DSH predicts that fluorine substituting for oxygen (F(O)) (2-fold site) in BaO8Cl2 [Fddd, orthorhombic] (1 out of 32) (remark: doubtful) has a calculated largest gap near EF of 5.726 eV.
DFT-r2SCAN gives TaNbS [P4/nmm] a mean atomic volume of 17.3 A^3/atom.
DFT-r2SCAN predicts that HgCd4SeTe4 [R3m, rhombohedral] ((0001)-plane biaxial strain: +1.5%, cell clamped out of plane) has a lowest zone-centre optic mode frequency (negative when imaginary) of 18.57 cm^-1.
SCAN+rVV10 gives Al5N2As3 [R3m] a density of states N(E) averaged over approximately EF ± 0.2 eV of 0.044 states/eV per atom.
r2SCAN+U predicts that BaFe2(PO4)2(0 0 1) [P1, triclinic] (top layer Fe, then 3 O, from the bulk band edges) has a VBM depth below vacuum of 5.48 eV.
DFT-r2SCAN predicts that BaTiTa3Nb4O14 [Pmc2_1, orthorhombic] has a heat of formation of -2.86 eV atom⁻¹.
DFT-r2SCAN predicts that Y3RhPd2Sn3 [P-62m, hexagonal] has a K0 of 107 GPa.
r2SCAN+U gives SrCu2O3 [I41/amd] a heat of formation of -1.52 eV atom⁻¹.
DFT-r2SCAN gives PtSbSe(1 0 0) [P2_13, cubic] (top layer SbSe, then 2 Pt) a surface formation energy of 0.41 J/m2.
DFT-HSE06 gives Au2CdGeTe4 [I-4, tetragonal] a mean atomic volume of 31.6 A^3/atom.
TASK predicts that rubidium substituting for barium (Rb(Ba)) (site 2 of 2) in barium titanate [C222_1, orthorhombic] (1 out of 6) has a total magnetic moment per cell of 1 μ_B and a largest on-site spin moment of 0.464 μ_B.
DFT-r2SCAN gives Mg4SSe2Te [P-4m2] (+0.8% uniaxial strain along [110]) (remark: without LO-TO splitting) an ω_max(Γ) of 341 cm^-1.